Calculated properties

Tl₃SO₃F₃ (R3) was studied in DFT-PBEsol, where its unit cell volume (hexagonal axes) equals 669.0 Å³ and its number of atoms in the cell equals 30.

Within DFT-r2SCAN, AgAlP2S6 (C2) is found to have a unit cell volume (Z = 2) of 426.6 Å³.

K₂In₂RuO₆ (C2/m) was studied in DFT-r2SCAN, where its unit cell volume (22 atoms) equals 330.9 Å³ and its volume per atom equals 15.04 Å³.

Within SevenNet-l3i5 (machine-learned potential), beta-MoGe2 (I4/mmm) is found to have a unit cell volume (Z = 2) of 92.56 Å³ and a volume per atom of 15.43 Å³.

IrNi₃Cu₄ (Cmm2) was studied in BEEF-vdW, where its unit cell volume equals 194.7 Å³, its number of formula units Z equals 2 and its volume per atom equals 12.17 Å³.

Within DFT-HSE06, ScPd2Al3 (P6/mmm) is found to have a unit cell volume (6 atoms) of 99.70 Å³.

Within DFT-r2SCAN, Ca₂NdFeO₆ (Pc) is found to have a unit cell volume of 245.6 Å³ and a number of formula units Z of 2.

Ru3Pd3Ge2Si (Amm2) was studied in OFR2, where its unit cell volume (18 atoms) equals 257.2 Å³.

Within PBE+D4, In₂AlN₃ (Cmc2₁) is found to have a unit cell volume of 328.6 Å³, a number of formula units Z of 4 and a volume per atom of 13.69 Å³.

Within LAK, beta-uranium trioxide is found to have a unit cell volume of 630.8 Å³ and a number of formula units Z of 10.

Sr2N (R-3m) was studied in DFT (LDA), where its unit cell volume (hexagonal axes) equals 247.7 Å³, its number of atoms in the cell equals 9 and its volume per atom equals 27.52 Å³.

Within DFT-PBEsol, NaAlPH (P63mc) is found to have a unit cell volume of 137.5 Å³, a number of formula units Z of 2 and a volume per atom of 17.19 Å³.

TaCu (P6̄m2) was studied in DFT-r2SCAN, where its unit cell volume (2 atoms) equals 30.57 Å³.

W₂MoS₆O₃ (Cmmm) was studied in PET-MAD-S 1.6 (machine-learned potential), where its unit cell volume (24 atoms) equals 536.3 Å³.

AlGaO₃ (R3c) was studied in DFT (LDA), where its unit cell volume (hexagonal axes) equals 265.1 Å³, its number of formula units Z equals 6 and its volume per atom equals 8.838 Å³.

PdSeO₃ (palladium selenite) (P2₁/m) was studied in vdW-DF-cx, where its unit cell volume equals 149.9 Å³, its number of atoms in the cell equals 10 and its volume per atom equals 14.99 Å³.

Within DFT-r2SCAN, ZrV₃Mo₂Ge₄ (Amm2) is found to have a unit cell volume (Z = 2) of 306.0 Å³ and a volume per atom of 15.30 Å³.

C₁₃H₁₀N₄Se₅ (C2) was studied in HSE06+D3 (remark: doubtful: the cells may differ in a second way, such as a distortion that only some of them made, so their differences needn't come from the stated change), where its unit cell volume equals 829.4 Å³ and its number of formula units Z equals 2.

Within DFT-r2SCAN, NdCuSn₃ (I4mm) (remark: not the ground state) is found to have a unit cell volume of 249.9 Å³ and a number of atoms in the cell of 10.

Within DFT-r2SCAN, NaLaPb₂O₆ (I4̄2m) is found to have a unit cell volume (Z = 2) of 289.4 Å³.

Within r2SCAN+rVV10, CoO2H (P212121) is found to have a unit cell volume of 107.7 Å³, a number of atoms in the cell of 16 and a volume per atom of 6.730 Å³.

Within PET-OMat-S (machine-learned potential), PbGe₃Se₂Te₂ (Cm) is found to have a unit cell volume of 449.8 Å³ and a number of atoms in the cell of 16.

Within DFT-PBEsol, Cs₂SrI₃Cl (Immm) is found to have a unit cell volume of 678.3 Å³ and a number of formula units Z of 2.

LaFe₃Si₂ (Imma) was studied in DFT-PBE, where its unit cell volume (24 atoms) equals 355.7 Å³ and its volume per atom equals 14.82 Å³.